Crystal & Space group & Method & K_0 [GPa] \\
\hline
orthorhombic Nd2Zn5Sn & No. 63 & DFT-r2SCAN & 77 \\
Zr6PdAs2 & P-62m & DFT-r2SCAN & 130 \\
tetragonal LaPtGa2Si & No. 107 & DFT-r2SCAN & 102 \\
trigonal Y2Pd6In & No. 164 & DFT-HSE06 & 114 \\
orthorhombic In2SnS4 & No. 63 & DFT-r2SCAN & 65 \\
monoclinic CaBi2RhO6 & No. 14 & DFT-r2SCAN & 76 \\
monoclinic Sc2OCl2 & No. 12 & r²SCAN+rVV10 & 37 \\
rhombohedral Ta8MoN9 & No. 160 & DFT-r2SCAN & 361 \\